crystal & space group & theory & remark & result \\
\hline
TiPdNiIn & F-43m & M06-SX & - & unit cell volume 243.9 Å³; number of atoms in the cell 16; volume per atom 15.24 Å³ \\
Ca6SiO8 & Fm-3m & DFT-r2SCAN & - & cell volume V 810.6 Å³; number of formula units Z 4 \\
LiMg6GaO8 & P4/mmm & DFT-HSE06 & - & unit cell volume (Z = 1) 146.7 Å³ \\
Ba4Ga4SnSe12 & P-421c & PBE+D3 & - & conventional cell volume 1201 Å³; number of formula units Z 2 \\
Hf2TiO & Cc & DFT-r2SCAN & - & unit cell volume 256.1 Å³; number of atoms in the cell 16; volume per atom 16.00 Å³ \\
cadmium(II) telluride (CdTe) & Pbca & DFT-r2SCAN & - & unit cell volume 1152 Å³; number of atoms in the cell 32 \\
RbKSr2F6 & Pmc21 & DFT-r2SCAN & - & unit-cell volume 390.0 Å³; number of formula units Z 2 \\
α-silver vanadium trioxide & - & DFT-r2SCAN & - & volume of the unit cell 577.2 Å³; number of atoms in the cell 40; volume per atom 14.43 Å³ \\
Zr2Ni2Au & P4/mbm & PET-OMat-S (machine-learned potential) & - & conventional cell volume (Z = 2) 165.2 Å³; volume per atom 16.52 Å³ \\
TaMo3Rh2Co2 & Fmm2 & GAM & - & conventional cell volume 453.8 Å³; number of formula units Z 4; volume per atom 14.18 Å³ \\
Sc3TlB & Pm-3m & DFT-r2SCAN & - & unit cell volume (5 atoms) 102.1 Å³ \\
SrNiPdGe2 & I-4m2 & DFT-r2SCAN & - & conventional cell volume 188.8 Å³; number of formula units Z 2 \\
YZnGa & P-3m1 & DFT-r2SCAN & - & unit cell volume (Z = 2) 120.7 Å³ \\
Na6Sn2S7 & C2/c & DFT-PBE & - & unit cell volume 1543 Å³; number of atoms in the cell 60 \\
CsGaS2-mC16 & - & MACE-MPA-0 (machine-learned potential) & - & unit cell volume 530.0 Å³; number of formula units Z 4 \\
Al3P2As & P3m1 & DFT-PBEsol & - & volume of the unit cell 127.3 Å³; number of atoms in the cell 6 \\
LiCa7Cu16O32 & P1 & r2SCAN+U & - & volume of the unit cell (Z = 1) 608.7 Å³ \\
CrW3Sb8 & P422 & DFT-HSE06 & not the ground state; doubtful & cell volume V (12 atoms) 254.6 Å³ \\
InSc7N8 & R-3m & DFT-PBEsol & - & volume of the conventional unit cell (hexagonal axes) 545.5 Å³; number of formula units Z 3; volume per atom 11.36 Å³ \\
Mg2GeSiN4 & I-4 & DFT-PBE & - & conventional cell volume (16 atoms) 183.7 Å³ \\
VNiGe & P-62m & DFT-PBEsol & - & cell volume V (Z = 3) 113.9 Å³ \\
NbMo5Pt2 & P-4m2 & PET-OMat-S (machine-learned potential) & - & cell volume V 127.9 Å³; number of formula units Z 1; volume per atom 15.99 Å³ \\
W2Mo3 & C2/m & DFT-PBE & - & cell volume V (10 atoms) 159.1 Å³; volume per atom 15.91 Å³ \\
Sr2PtScO6 & C2/m & DFT-r2SCAN & - & volume of the unit cell 255.2 Å³; number of atoms in the cell 20; volume per atom 12.76 Å³ \\
Ta4C3Si & Pmm2 & DFT-HSE06 & - & unit cell volume (Z = 1) 102.8 Å³ \\
MgHfNi2Bi2 & I-42d & DFT-r2SCAN & - & volume of the unit cell 476.6 Å³; number of formula units Z 4 \\
Ti2Mo2N3 & I4/mmm & DFT (LDA) & - & cell volume V 144.3 Å³; number of atoms in the cell 14 \\
U2Ru3Ga & R-3m & DFT-PBEsol & - & conventional cell volume (hexagonal axes, 18 atoms) 295.0 Å³; volume per atom 16.39 Å³ \\
AgBeAs & P63/mmc & r2SCAN+D4 & - & cell volume 99.25 Å³; number of formula units Z 2; volume per atom 16.54 Å³ \\
Pd3Sn4 & P-1 & r2SCAN+rVV10 & - & unit cell volume (7 atoms) 142.1 Å³ \\
CaLi2InS4 & I-42m & DFT-r2SCAN & - & unit cell volume (Z = 2) 337.9 Å³ \\
ZrGe3Si2N8 & Pm & DFT-r2SCAN & - & volume of the conventional unit cell (Z = 1) 174.0 Å³ \\